Ca10(PO4)6S in P-3 | r²SCAN shifted to the HSE06 gap | direct absorption onset at α = 1 μm⁻¹ 5.85 eV | computed absorption threshold measured from the band-gap energy 0.65 eV | direct absorption onset at α = 10 μm⁻¹ 5.96 eV | linear absorption coefficient (direct transitions, 589 nm) 0.00 per μm | η_max of an ideal 0.5 μm thick solar cell (direct transitions only) 0.0 %
Ba5Sb2OSe in P4/mmm, holes | HSE06 + SOC | 300 K Seebeck coefficient when doped to 1e+18 carriers per cubic centimeter 381 uV/K | 300 K Seebeck coefficient when doped to 1e+19 carriers per cubic centimeter 192 uV/K | 300 K Seebeck coefficient when doped to 1e+20 carriers per cubic centimeter 44 uV/K
Na3Ca2TcO6 in C2/m | r2SCAN | conduction-band effective mass 19.00 m_e
Ba2CaPd4Ge3 in P-4m2 | r2SCAN | absorptive part of the interband relative permittivity at 3 eV 9.2 | absorptive part of the interband relative permittivity at 5 eV 5.6
LaAu2GaAl in P4/nmm | r2SCAN | absorptive part of the interband relative permittivity at 0.5 eV 57 | absorptive part of the interband relative permittivity at 0.75 eV 31 | absorptive part of the interband relative permittivity at 1 eV 25 | absorptive part of the interband relative permittivity at 1.25 eV 21 | absorptive part of the interband relative permittivity at 1.5 eV 17 | absorptive part of the interband relative permittivity at 2 eV 14
Mo2CoB2 in Immm | r2SCAN | αV/3 at 1000 K 7.4 ppm/°C | αV/3 at 1300 K 7.6 ppm/°C
ordered LaI1.5Cl1.5 in P-6 | r²SCAN+rVV10 | bulk modulus K 34 GPa
Y2NiPt in Pmn2_1 | r2SCAN | E_f -0.9 eV per atom
K2GaB5O10·4H2O in C222_1 | r2SCAN (remark: has imaginary modes; without LO-TO splitting) | maximum zone-center phonon frequency (no LO-TO splitting) 3780 cm-1
Mn4SnO8 in C2/m | r²SCAN+U | second-order elastic constant C46 0.4 GPa
GaSe(0001) [P6_3/mmc]/InGaO3(0001) [P6_3/mmc] heterointerface | r²SCAN+rVV10 with HSE06 band edges | valence-band edge of GaSe above that of InGaO3 2.23 eV | conduction-band edge of GaSe above that of InGaO3 0.726 eV
CrNi2Pt in P4/mmm | r2SCAN | product of resistivity and electron mean free path along the least favourable axis 9.07 ×10⁻¹⁶ Ω m² | spin polarization P of the electric current 61 %